CuGe2Sn3O6 in P4mm | rev-vdW-DF2 | cell volume (12 atoms): 193.6 Å³
SrNF in C2/m | rev-vdW-DF2 | cell volume (Z = 4): 188.6 Å³ | volume per atom: 15.72 Å³
ScFeGe in I4/mmm | DFT-r2SCAN | cell volume (Z = 4): 198.4 Å³
CaLa3Sb4S12 in P1 | DFT-r2SCAN | cell volume (20 atoms): 499.0 Å³
BaLa2Ga2As4 in P21/c | DFT-r2SCAN | cell volume: 1006 Å³ | number of atoms in the cell: 36
In2AlSe4 in I-42m | MS-PBEl | cell volume: 432.8 Å³ | number of atoms in the cell: 14
Mg6AgZn2 in P-3m1 | DFT-r2SCAN | cell volume (Z = 1): 171.5 Å³
BiAsO4 in I41/amd | vdW-DF-cx | cell volume (Z = 4): 343.0 Å³